DFT results

LDA predicts that CdZn2Se3 [I-4m2] has a volume of 23.2 Å³/atom. r2SCAN gives NiBe7B2 [I4/mmm] (non-spin-polarized) a formation energy of -0.09 eV/atom. rVV10 gives a 2D slab of AgBP2S6 [C2] (2-layer slab) a cleavage energy of 0.30 J/m2. r2SCAN predicts that WSiC2 [P3m1] has a density of states within about 0.2 eV of the Fermi level of 0.347 states/eV per atom.